First-principles data

| Compound | Space group | Method | Remark | Result |
|---|---|---|---|---|
| FeGaO3 | P6_3/mmc | WC | doubtful: it includes the strain energy of another functional's geometry | formation energy per atom -1.38 eV/atom |
| F6MgNaRb2 | Fm-3m | DFT-HSE06 | - | softest optical mode frequency at q = 0 (negative if unstable) 80.02 cm⁻¹ |